DFT results

Calculations on CuBeO2 [P4_2/mmc] (temperature: 300) with r2SCAN+U (remark: without scattering by spins) yield a lattice thermal conductivity in its best direction at 300 K by the Boltzmann equation in r2SCAN+U of 84.05 W/(m K), a mean lattice thermal conductivity with one isotope of each element at 300 K by the Boltzmann equation in r2SCAN+U of 74.39 W/(m K), a lattice thermal conductivity along a at 300 K by the Boltzmann equation in r2SCAN+U of 84.05 W/(m K), a lattice thermal conductivity along b at 300 K by the Boltzmann equation in r2SCAN+U of 84.05 W/(m K) and a lattice thermal conductivity along c at 300 K by the Boltzmann equation in r2SCAN+U of 44.70 W/(m K).